First-principles data

compound & symmetry & functional & result \\
\hline
ScPo & P6$_{3}$/mmc, hexagonal & r2SCAN & spin polarization P of the electric current (P < 0 for minority spin) 0.00 %; minimum directional plasma frequency 2.00 eV; largest principal plasma frequency 3.85 eV; ρ$_{0λ}$ 24.1 10⁻¹⁶ Ω m²; ρ$_{0λ}$ along the optimal transport axis 13.5 10⁻¹⁶ Ω m²; resistivity times electron mean free path along the axis where the product is largest 40.0 10⁻¹⁶ Ω m² \\
Er5Ga3 & P63/mcm & r²SCAN+rVV10 & spin polarization P of the electric current (P < 0 for minority spin) -1 %; v$_{F}$ (rms) 1.72 10⁵ m/s; minimum directional plasma frequency 1.51 eV; ρ$_{0λ}$ 32.2 10⁻¹⁶ Ω m²; ρ$_{0λ}$ along the optimal transport axis 21.6 10⁻¹⁶ Ω m²; resistivity times electron mean free path along the axis where the product is largest 42.6 10⁻¹⁶ Ω m² \\